Q: What does DFT-r2SCAN give for BaSrAg₄Al₂ intermetallic (C2/m) ((2+2) SL)?
A: The mean bond length at the Ba site for 19-fold coordination is 3.831 Å and the mean bond length at the Sr site for 19-fold coordination is 3.787 Å.